First-principles data

Li2MnS4Sn (Pc, monoclinic) by r2SCAN => stiffness coefficient c11 69.6 GPa, stiffness coefficient c12 25.7 GPa, stiffness coefficient c13 24.4 GPa, stiffness coefficient c22 64.6 GPa, stiffness coefficient c23 30.7 GPa, stiffness coefficient c33 56.3 GPa
Ge3S4Se2 (P3m1, trigonal) by HSE06+D3(BJ) => calculated band-gap energy 0.68 eV